YTi₆Ge₄ (R3̄m) by r²SCAN => per-atom electron population of the occupied Y(4d) states 2.3, occupied Y 4d band center relative to the Fermi level -2.40 eV, per-atom electron population of the occupied Ti(3d) states 2.9, occupied Ti 3d band center relative to the Fermi level -1.62 eV, per-atom electron population of the occupied Ge(4s) states 1.4, occupied Ge 4s band center relative to the Fermi level -8.95 eV
MoMnFe4 (F-43m) by r²SCAN => per-atom electron population of the occupied Mo(4d) states 5.4, occupied Mo 4d band center relative to the Fermi level -2.89 eV, per-atom electron population of the occupied Mn(3d) states 5.6, occupied Mn 3d band center relative to the Fermi level -2.64 eV, per-atom electron population of the occupied Fe(3d) states 6.8, occupied Fe 3d band center relative to the Fermi level -2.68 eV
Mg5Au3Zn (P63/mcm) by r²SCAN => per-atom electron population of the occupied Au(5d) states 9.8, occupied Au 5d band center relative to the Fermi level -5.16 eV, per-atom electron population of the occupied Zn(3d) states 10, occupied Zn 3d band center relative to the Fermi level -7.74 eV
CaScBi (P4/nmm) by r²SCAN+rVV10 => per-atom electron population of the occupied Sc(3d) states 2.0, occupied Sc 3d band center relative to the Fermi level -1.17 eV, per-atom electron population of the occupied Bi(6s) states 1.7, occupied Bi 6s band center relative to the Fermi level -11.32 eV, per-atom electron population of the occupied Bi(6p) states 4.5, occupied Bi 6p band center relative to the Fermi level -2.85 eV
barium metagermanate (P6̄2m) by r²SCAN => per-atom electron population of the occupied Ba(5p) states 5.9, normalized first moment of the occupied Ba 5p projected density of states about the VBM -10.27 eV, per-atom electron population of the occupied Ge(4s) states 0.6, normalized first moment of the occupied Ge 4s projected density of states about the VBM -6.53 eV, per-atom electron population of the occupied Ge(4p) states 1.0, normalized first moment of the occupied Ge 4p projected density of states about the VBM -3.38 eV
C22H24Cd2N10O12S2 (P-1) by r²SCAN+rVV10 => per-atom electron population of the occupied N(2p) states 2.9, normalized first moment of the occupied N 2p projected density of states about the VBM -4.69 eV, per-atom electron population of the occupied H(1s) states 0.6, normalized first moment of the occupied H 1s projected density of states about the VBM -5.22 eV, per-atom electron population of the occupied S(3p) states 3.9, normalized first moment of the occupied S 3p projected density of states about the VBM -2.32 eV
Mg2RhPt3Si4 (P-4m2) by r²SCAN => per-atom electron population of the occupied Rh(4d) states 8.5, occupied Rh 4d band center relative to the Fermi level -3.59 eV, per-atom electron population of the occupied Pt(5d) states 9.0, occupied Pt 5d band center relative to the Fermi level -4.98 eV, per-atom electron population of the occupied Si(3p) states 3.0, occupied Si 3p band center relative to the Fermi level -4.74 eV
CsPaCl₆ (F4̄3m) by r²SCAN+rVV10 => per-atom electron population of the occupied Cs(5p) states 6.0, normalized first moment of the occupied Cs 5p projected density of states about the VBM -5.73 eV, per-atom electron population of the occupied Pa(6d) states 2.5, per-atom electron population of the occupied Pa(5f) states 1.6, normalized first moment of the occupied Pa 5f projected density of states about the VBM -0.90 eV, per-atom electron population of the occupied Cl(3p) states 5.3
YScIn (P6₃/mmc) by r²SCAN => per-atom electron population of the occupied Y(4d) states 2.1, occupied Y 4d band center relative to the Fermi level -1.44 eV, per-atom electron population of the occupied Sc(3d) states 1.7, occupied Sc 3d band center relative to the Fermi level -1.19 eV, per-atom electron population of the occupied In(5s) states 1.2, occupied In 5s band center relative to the Fermi level -5.78 eV
SrBi₃ (Pm3̄m) by r²SCAN+rVV10 => per-atom electron population of the occupied Bi(6s) states 1.9, occupied Bi 6s band center relative to the Fermi level -10.81 eV, per-atom electron population of the occupied Bi(6p) states 3.5, occupied Bi 6p band center relative to the Fermi level -2.50 eV
Y₁₂Cu₆Ga (Im3̄) by r²SCAN => per-atom electron population of the occupied Y(4d) states 2.1, occupied Y 4d band center relative to the Fermi level -1.51 eV, per-atom electron population of the occupied Cu(3d) states 9.7, occupied Cu 3d band center relative to the Fermi level -3.57 eV, per-atom electron population of the occupied Ga(4s) states 1.3, occupied Ga 4s band center relative to the Fermi level -6.06 eV
La₂Pt₃Ga₅ (Ibam) by r²SCAN => per-atom electron population of the occupied Ga(4s) states 1.1, occupied Ga 4s band center relative to the Fermi level -6.73 eV, per-atom electron population of the occupied Ga(4p) states 2.1, occupied Ga 4p band center relative to the Fermi level -3.27 eV